Computed values

formula  space group  case  theory  remark  lowest optical phonon frequency at Γ (imaginary shown as negative) [cm-1]
MnVCaP$_{2}$  I-4m2  -  rVV10  doubtful: it relaxed to a cell whose proportions differ from the given one's by over 8%  131.9
Mg$_{3}$RbCs$_{2}$H$_{9}$  R-3m  -3% uniaxial strain along [11-20]  LC-ωPBE  -  59.59